First-principles data

Within PBEsol, Si: the Si(001) surface with 1 O, 1 Si and 1 H added, structure c0f385 is found to have an E_rel (start = 0) of -0.45 eV.